DFT results

## Ga1 Ru3 Ti2 [No. 164], point defect Ti_Ga×, 36-atom supercell, elemental reference states
SOGGA results
remark: doubtful: it includes the strain energy of another functional's geometry
energy of formation: -0.53 eV

## Mg2HgS3 [Fdd2], neutral Mg vacancy, site 8a at 0 0 0, Mg-rich
r2SCAN results
energy of formation: 5.43 eV

## Hf3 N4 U1 [No. 166], point defect V_N×, N-rich
r2SCAN results
energy of formation: 3.58 eV

## Ca5As3 [P63/mcm], neutral Ca vacancy, site 4d at 1/3 2/3 0, Ca-rich
r²SCAN+rVV10 results
energy of formation: 1.50 eV

## Pt1 Ta4 Zn2 [No. 65], point defect V_Zn×, Zn-rich
r2SCAN results
energy of formation: 2.42 eV

## Ge1 Pt5 [No. 12], point defect V_Pt× (next to 3 Ge and 10 Pt), 36-atom supercell, Pt-rich conditions
MACE-MPA-0 (machine-learned potential) results
energy of formation: 0.64 eV

## In8P3As5 [R3m], neutral As vacancy (site 5 of 5), 48-atom cell, from the pure elements
PET-OMat-S+D3(BJ) (machine-learned potential) results
energy of formation: 2.00 eV

## C1 Hf1 Ti2 [No. 65], point defect V_Hf×, 36-atom supercell, elemental reference states
HSE06 results
remark: doubtful: it includes the strain energy of another functional's geometry
energy of formation: 5.38 eV

## Hg4 Mg1 Te5 [No. 82], point defect V_Hg×, Hg-rich
r²SCAN+rVV10 results
energy of formation: 1.47 eV

## Ga1 Nb1 Zr1 [No. 129], point defect Nb_Zr×, 24-atom supercell, elemental reference states
PBEsol results
energy of formation: 0.66 eV

## Sc2Pt3Si2 [Pbam], neutral Pt vacancy, site 2a at 0 0 0, Pt-rich
r2SCAN results
energy of formation: 2.94 eV

## Pt2 Se10 Sn2 Ta1 [No. 164], point defect Ta_Sn×, 45-atom supercell, elemental reference states
rev-vdW-DF2 results
remark: doubtful: it includes the strain energy of another functional's geometry
energy of formation: -1.15 eV